Computed values

crystal; space group; method; result
Cu2MoTe4; I-42m; r²SCAN+rVV10; "effective mass of conduction electrons within the a–b plane 1.0 m_e; conduction-band effective mass along c 1.4 m_e"
LiSr2TaN3F; Pbca; DFT-r2SCAN; "electron mass parallel to the b-axis 1.4 m_e; electron effective mass along a 2.3 m_e; conduction-band effective mass along c 25 m_e"
AuI7; P-1; r²SCAN+rVV10; "electron effective mass along a direction 21° from [1−10] 0.51 m_e; electron effective mass at 17° from the c axis 2.1 m_e; electron effective mass along a direction 11° from [110] 9.4 m_e"
Pr2H4S; R-3m; DFT-r2SCAN; "effective mass of conduction electrons within the a–b plane 0.56 m_e; conduction-band effective mass along c 0.47 m_e"
K2PuCl4F2; C2/m; r²SCAN+rVV10; electron mass parallel to the b-axis 10 m_e
Ba3SiS5; I4/mcm; r²SCAN+rVV10; "effective mass of conduction electrons within the a–b plane 1.6 m_e; conduction-band effective mass along c 0.87 m_e"
Cs3NaTe2; Ibam; r²SCAN+rVV10; "electron effective mass along a 0.26 m_e; electron mass parallel to the b-axis 0.32 m_e; conduction-band effective mass along c 0.35 m_e"
C10H13NO3; P-1; r²SCAN+rVV10; "electron effective mass at 9° from c* 3.8 m_e; electron effective mass along a direction 9° from [110] 29 m_e; electron effective mass along a direction 9° from [1−10] 41 m_e"
BaY2NiO5; Immm; r²SCAN+U; "conduction-band effective mass along c 0.57 m_e; electron effective mass along a 0.94 m_e; electron mass parallel to the b-axis 0.99 m_e"
Rb2PbUS4; P2/m; r²SCAN+rVV10; "electron mass parallel to the b-axis 2.9 m_e; conduction-band effective mass along c 5.1 m_e"
BeMnSe2; I-42d; DFT-r2SCAN; "effective mass of conduction electrons within the a–b plane 3.4 m_e; conduction-band effective mass along c 6.8 m_e"
Li2Ca2BiSb; P-6m2; r²SCAN+rVV10; "effective mass of conduction electrons within the a–b plane 0.33 m_e; conduction-band effective mass along c 0.98 m_e"